Calculated properties

Q: What does r²SCAN give for K3RuO5 (P3121)?
A: The magnetic moment per formula unit is 0.33 μB.

Task: estimate the WC result for cubic HfTiCl6 (Fm-3m) (remark: another spin order may be lower).
Answer: magnetic moment per formula unit 1.99 μB

Task: estimate the r2SCANh result for tetragonal RaCa7W8O32 (P-4).
Answer: magnetic moment per formula unit 0.00 μB

Task: estimate the PBEsol result for KFe2BiAs (I4mm) (remark: another spin order may be lower).
Answer: magnetic moment per formula unit 3.56 μB

Task: estimate the r²SCAN result for trigonal KTlBiF6 (P31c).
Answer: magnetic moment per formula unit 0.00 μB

Task: estimate the r2SCAN+rVV10 result for monoclinic MgNiO2 (C2/m).
Answer: magnetic moment per formula unit 2.0 μB

Task: estimate the r2SCAN+U+rVV10 result for triclinic TiAsO3 (P-1) (remark: the magnetic order is undecided).
Answer: magnetic moment per formula unit 1.0 μB

Task: estimate the r²SCAN result for tetragonal CoCuAl2 (P4/mmm) (remark: other calculations of this phase find no net moment).
Answer: magnetic moment per formula unit 0.70 μB

Task: estimate the r2SCAN+U+rVV10 result for monoclinic Cs3Mn2F9 (Cm) (remark: the magnetic order is undecided).
Answer: magnetic moment per formula unit 8.00 μB

Q: What does r²SCAN give for monoclinic Li5V2O6 (Cc)?
A: The magnetic moment per formula unit is 0.00 μB.

Task: estimate the HSE06 result for monoclinic Ca2HoTaO6 (P21/c) (remark: 4f moments left out).
Answer: magnetic moment per formula unit 0.00 μB

Task: estimate the PBE+U result for CuFeAsO4 (Pnma).
Answer: magnetic moment per formula unit 0.00 μB

Task: estimate the r²SCAN result for Ra3La4O9 (R3).
Answer: magnetic moment per formula unit 0.00 μB

Q: What does PBEsol give for monoclinic RhNi5Cu6 (P2/m) (remark: another spin order may be lower)?
A: The magnetic moment per formula unit is 1.10 μB.

Task: estimate the r2SCAN+U result for rhombohedral Bi2CoHfO6 (R3).
Answer: magnetic moment per formula unit 0.00 μB

Q: What does r²SCAN give for ZnSiTeO6 (P42nm)?
A: The magnetic moment per formula unit is 0.00 μB.

Task: estimate the r²SCAN result for tetragonal TlBa2SbO6 (I4/m).
Answer: magnetic moment per formula unit 0.00 μB

Q: What does LDA (VWN) give for orthorhombic RuCo4Si5 (Cmmm) (remark: another spin order may be lower)?
A: The magnetic moment per formula unit is 1.17 μB.

Task: estimate the r²SCAN result for orthorhombic KYMn2O6 (Cmmm).
Answer: magnetic moment per formula unit 0.00 μB

Q: What does AM05 give for rhombohedral NaRhF6 (R-3) (remark: other calculations of this phase find no net moment)?
A: The magnetic moment per formula unit is 2.0 μB.

Task: estimate the r²SCAN result for trigonal TbRh3In2 (P-3m1) (remark: 4f moments left out).
Answer: magnetic moment per formula unit 0.00 μB

Task: estimate the optB88-vdW result for MnNiTi2O6 (R3) (remark: not the ground state).
Answer: magnetic moment per formula unit 7.0 μB

Task: estimate the r2SCAN+rVV10 result for CsAuUTe3 (Cmcm) (remark: the magnetic order is undecided).
Answer: magnetic moment per formula unit 0.00 μB

Q: What does r2SCAN+U give for SnVO4 (Cmmm)?
A: The magnetic moment per formula unit is 1.00 μB.